## LiInSi2O6 [C2/c, #15]
r²SCAN results
n(O 2p) per atom summed over filled states: 5.1
barycentre of the filled part of the O 2p band referenced to the valence band edge E_v: -2.32 eV

## Co5Si3 [Cmmm], on the lattice of Co5Ge3
PBEsol+DMFT results
maximum dynamically screened moment of a d shell in the paramagnetic state: 0.378 μB
largest instantaneous d-electron local moment: 1.441 μB
m*/m_band: 1.586

## PtSeCl [P42/mmc, #131]
r²SCAN results
elastic tensor component C11: 74.1 GPa
elastic tensor component C12: 11.8 GPa
elastic tensor component C13: 13.9 GPa
elastic tensor component C33: 110 GPa
elastic tensor component C44: 13.7 GPa
elastic tensor component C66: 9.5 GPa

## V10Mo [C2/m]
r²SCAN results
magnetic moment: 0.0 μB/atom